Computed values

Q: What does DFT-r2SCAN give for tetragonal Sr2PdGa4Ge3 in P-4m2?
A: The nearest-neighbour bond length d(Ga–Ge) is 2.58 angstrom, the nearest-neighbour bond length d(Pd–Ga) is 2.59 angstrom and the nearest-neighbour bond length d(Sr–Pd) is 3.39 angstrom.

Task: estimate the DFT-r2SCAN result for CrRu in P63/mmc.
Answer: nearest-neighbour Cr–Cr distance 2.19 angstrom, nearest-neighbour bond length d(Cr–Ru) 2.44 angstrom and nearest-neighbour Ru–Ru distance 2.76 angstrom